compound; symmetry; system; method; remark; result; experimental value
Sr₂ZnS₃; Pnma, no. 62; -; r2SCAN; -; "isochoric heat capacity (50 K) 43.2 J/(mol K); isochoric heat capacity (100 K) 93.0 J/(mol K); isochoric heat capacity (200 K) 130.2 J/(mol K); isochoric heat capacity (298 K) 140.4 J/(mol K); isochoric heat capacity (600 K) 147.0 J/(mol K); isochoric heat capacity (1000 K) 148.8 J/(mol K)"; -
non-crystalline Si₈B₂₃C₄₃H₂₆ (mass density 2.093 g cm⁻³); -; -; r2SCAN+rVV10; a learned potential made the glass; "vibrational entropy at 300 K 0.787 k_B per atom; zero-point energy 175 meV/atom"; -
Mn₁₃FeSi₂O₂₂; P3̄m1, no. 164; -; r2SCAN+U; -; "energy above hull 59 meV/atom; states at Fermi level 0.19 per eV per atom; unenhanced Sommerfeld coefficient 16.7 mJ/(mol K²); density 4.59 g/cm³"; -
RuB; P-6m2; -; PBEsol+DMFT; -; electronic heat capacity coefficient γ 1.362 mJ/(mol K²); -
beta-Nb2C; P-31m; -; r2SCAN+DMFT at 600 K with a fixed double counting, paramagnetic; -; "paramagnet's gap by DMFT 0.0 eV; mass enhancement by DMFT 1.08; electronic heat capacity coefficient γ by DMFT, per formula unit 2.4 mJ/(mol K²); largest instantaneous local moment along one axis by DMFT 1.68 μB; paramagnet's largest lasting local moment along one axis by DMFT 0.05 μB"; NbC0.5 (alloy, orthorhombic): band gap 0 eV (a metal, no gap), Sommerfeld coefficient 0.839 mJ/(mol K²)
Ti₆InBi; Pm3̄, no. 200; -; r2SCAN; -; "lowest optical phonon at the zone centre (negative if imaginary) 79.71 cm⁻¹; mean linear thermal expansion coefficient at 300 K 10.19 10⁻⁶/K; mean Grüneisen parameter at 300 K 1.582; heat capacity at constant pressure at 300 K 199.28 J/(mol K); entropy at 298.15 K 270.16 J/(mol K)"; -
ZrVS₂Se₂; P2/m, no. 10; -; PBEsol+DMFT; -; electronic heat capacity coefficient γ 27.096 mJ/(mol K²); -
TiNbS; P4/nmm, no. 129; -; PBEsol+DMFT; -; electronic heat capacity coefficient γ 4.743 mJ/(mol K²); -
LiRuF₆; R3̄, no. 148; -; harmonic phonons (r2SCAN, with PBEsol+U's Born charges); -; "ratio of the lowest phonon gap's upper edge to its lower (1 if there is no gap) by r2SCAN 1.44; zero-point energy by r2SCAN 59.0 meV per atom; vibrational entropy at 298 K by r2SCAN 184.8 J/(mol K); harmonic heat capacity at 298 K by r2SCAN 159.2 J/(mol K)"; -
BiNi₂TiO₆; R3, no. 146; -; PET-OMat, harmonic, at constant volume, on a structure that the potential relaxed and DFT didn't; -; harmonic heat capacity at 298 K by a learned potential 199 J/(mol K); -
Cu2IrS4; Imma; -; r2SCAN; -; "energy above hull 92 meV/atom; cohesive energy 4.15 eV/atom; states at Fermi level 0.67 per eV per atom; unenhanced Sommerfeld coefficient 10.99 mJ/(mol K²); density 6.30 g/cm³; formation energy with spin-orbit coupling -0.332 eV/atom"; -
ScZr₂Ga; P4/mmm, no. 123; -; r2SCAN; -; "energy above hull 83 meV/atom; cohesive energy 4.89 eV/atom; states at Fermi level 0.97 per eV per atom; unenhanced Sommerfeld coefficient 9.16 mJ/(mol K²); density 6.03 g/cm³"; -
SrRu4As12; Im-3; -; r2SCAN; -; "energy above hull 11 meV/atom; cohesive energy 4.09 eV/atom; states at Fermi level 0.27 per eV per atom; unenhanced Sommerfeld coefficient 10.9 mJ/(mol K²); density 7.38 g/cm³"; -
Nb₂Rh₄ZnHg; Cmmm, no. 65; -; PBEsol+DMFT; -; electronic heat capacity coefficient γ 9.032 mJ/(mol K²); -
Hf₂VS₆; R3̄, no. 148; +1.5% biaxial strain in the (0001) plane; PBEsol+DMFT; -; electronic heat capacity coefficient γ 49.149 mJ/(mol K²); -
FeCrGeSe₄; P4₁22, no. 91; -; r2SCAN; -; "energy above hull 78 meV/atom; cohesive energy 3.62 eV/atom; states at Fermi level 0.17 per eV per atom; unenhanced Sommerfeld coefficient 2.87 mJ/(mol K²); density 5.45 g/cm³"; -
TiCo₄Al₃; I4/mmm, no. 139; -; PBEsol+DMFT; -; electronic heat capacity coefficient γ 26.592 mJ/(mol K²); -
W₃TiSi₈; P4/mmm, no. 123; -; PBEsol+DMFT; -; electronic heat capacity coefficient γ 6.05 mJ/(mol K²); -
Cr₄ZnGaC₂; P6̄m2, no. 187; -; r2SCAN; -; "energy above hull 39 meV/atom; cohesive energy 4.22 eV/atom; states at Fermi level 0.30 per eV per atom; unenhanced Sommerfeld coefficient 5.60 mJ/(mol K²); density 6.38 g/cm³"; -
Hf₃VC₄; Pmmm, no. 47; -; PBEsol+DMFT; -; electronic heat capacity coefficient γ 6.736 mJ/(mol K²); -
NiBe₂; Fddd, no. 70; -; r2SCAN, harmonic, at constant volume; -; harmonic heat capacity at 298 K by r2SCAN 54.9 J/(mol K); -
CaRhSi4; C2/m; -; r2SCAN; -; "energy above hull 78 meV/atom; cohesive energy 4.83 eV/atom; states at Fermi level 0.30 per eV per atom; unenhanced Sommerfeld coefficient 4.26 mJ/(mol K²); density 3.98 g/cm³"; -
Ni₃Cu; P4/mmm, no. 123; -; r2SCAN; -; "vibrational entropy (50 K) 4.8 J/(mol K); vibrational entropy (100 K) 26.8 J/(mol K); vibrational entropy (200 K) 74.4 J/(mol K); vibrational entropy (298 K) 109.6 J/(mol K); vibrational entropy (600 K) 176.4 J/(mol K); vibrational entropy (1000 K) 226.4 J/(mol K)"; -
Ge₃TaSb₂₃Se₄₃; R3, no. 146; -; r2SCAN+rVV10, harmonic; -; "zero-point energy by r2SCAN 21.6 meV per atom; vibrational entropy at 298 K by r2SCAN 3122 J/(mol K)"; -
Sr₆AlRu₂O₁₂; C2/m, no. 12; -; r2SCAN; -; "isochoric heat capacity (50 K) 74 J/(mol K); isochoric heat capacity (100 K) 204 J/(mol K); isochoric heat capacity (200 K) 359 J/(mol K); isochoric heat capacity (298 K) 430 J/(mol K); isochoric heat capacity (600 K) 496 J/(mol K); isochoric heat capacity (1000 K) 512 J/(mol K)"; -
Rb₂KTl₃Cl₆; C2/m, no. 12; -; r2SCAN+rVV10; -; "vibrational entropy (50 K) 139 J/(mol K); vibrational entropy (100 K) 293 J/(mol K); vibrational entropy (200 K) 484 J/(mol K); vibrational entropy (298 K) 599 J/(mol K); vibrational entropy (600 K) 806 J/(mol K); vibrational entropy (1000 K) 959 J/(mol K)"; -
MgAg₂Zn; I4̄m2, no. 119; -; r2SCAN; -; "energy above hull 15 meV/atom; cohesive energy 2.35 eV/atom; states at Fermi level 0.22 per eV per atom; unenhanced Sommerfeld coefficient 2.04 mJ/(mol K²); density 7.62 g/cm³"; -
BaZn₂GaSn; I4mm, no. 107; -; r2SCAN; -; "energy above hull 26 meV/atom; cohesive energy 2.65 eV/atom; states at Fermi level 0.33 per eV per atom; unenhanced Sommerfeld coefficient 3.85 mJ/(mol K²); density 6.37 g/cm³; formation energy with spin-orbit coupling -0.435 eV/atom"; -
AuVTe4; P21/c; -; r2SCAN+rVV10; -; "energy above hull 52 meV/atom; cohesive energy 3.38 eV/atom; states at Fermi level 0.34 per eV per atom; unenhanced Sommerfeld coefficient 4.80 mJ/(mol K²); density 8.07 g/cm³; formation energy with spin-orbit coupling -0.247 eV/atom"; -
MgV₅Ru₆; Immm, no. 71; -; r2SCAN; -; "energy above hull 19 meV/atom; cohesive energy 5.56 eV/atom; states at Fermi level 0.78 per eV per atom; unenhanced Sommerfeld coefficient 22.0 mJ/(mol K²); density 9.09 g/cm³"; -
CuIn₃P₂Se₂; P4̄m2, no. 115; -; PET-OMAD-S (machine-learned potential); -; "lowest optical phonon at the zone centre (negative if imaginary) 48.69 cm⁻¹; mean linear thermal expansion coefficient at 300 K 6.132 10⁻⁶/K; mean Grüneisen parameter at 300 K 0.731; heat capacity at constant pressure at 300 K 186.80 J/(mol K); entropy at 298.15 K 288.80 J/(mol K)"; -
α-Tb₂S₃; -; -; r2SCAN; -; "vibrational entropy (50 K) 16.0 J/(mol K); vibrational entropy (100 K) 51.5 J/(mol K); vibrational entropy (200 K) 114.5 J/(mol K); vibrational entropy (298 K) 159.0 J/(mol K); vibrational entropy (600 K) 242.5 J/(mol K); vibrational entropy (1000 K) 305.5 J/(mol K)"; -